Calculated properties

Task: estimate the DFT (PBE) result for Li2Dy3Ni2 in Pbcm.
Answer: cell volume V (Z = 4) 568.7 Å³

Q: What does DFT (PBEsol) give for delta2-MoN?
A: The cell volume V is 39.19 Å³ and the number of formula units Z is 2.

Q: What does r2SCAN+SOC give for Hf2CuGe2 in C2/m?
A: The cell volume V is 333.6 Å³ and the number of atoms in the cell is 20.

Q: What does HSE03 give for AgCuAlInS4 in I-4?
A: The cell volume V is 341.7 Å³ and the number of atoms in the cell is 16.

Task: estimate the PW91 result for zinc-blende AlP.
Answer: cell volume V (8 atoms) 169.5 Å³ and volume per atom 21.19 Å³

Task: estimate the HSE12s result for W5Fe in P4/mmm.
Answer: cell volume V 92.36 Å³ and number of atoms in the cell 6

Task: estimate the DFT-LDA result for KIF in I4/mmm.
Answer: cell volume V (Z = 4) 300.9 Å³

Q: What does OFR2 give for 36H-SiC in P3m1?
A: The cell volume V (72 atoms) is 750.4 Å³ and the volume per atom is 10.42 Å³.

Q: What does DFT (PBEsol) give for TaNbO5 in Pmc21?
A: The cell volume V (14 atoms) is 242.2 Å³ and the volume per atom is 17.30 Å³.

Q: What does PET-OMat-S (machine-learned potential) give for In5GeSe3S in Cm?
A: The cell volume V is 497.8 Å³ and the number of atoms in the cell is 20.

Task: estimate the r2SCAN meta-GGA result for Nd6WO12 in R-3.
Answer: cell volume V (hexagonal axes, 57 atoms) 866.4 Å³

Task: estimate the PET-OMat-S (machine-learned potential) result for Sr2FeO3 in Immm.
Answer: cell volume V (12 atoms) 185.2 Å³

Task: estimate the vdW-DF-cx result for MgZrNi2 in Amm2.
Answer: cell volume V 125.2 Å³ and number of formula units Z 2

Q: What does r2SCAN meta-GGA give for Ti2W2N3 in I4/mmm?
A: The cell volume V (Z = 2) is 150.2 Å³ and the volume per atom is 10.73 Å³.

Q: What does r2SCAN+rVV10 give for Ba2Sb2S5 in Ima2?
A: The cell volume V is 1072 Å³, the number of atoms in the cell is 36 and the volume per atom is 29.78 Å³.

Q: What does EAM (force field) give for Pt5Au in P4/mmm?
A: The cell volume V (6 atoms) is 92.63 Å³.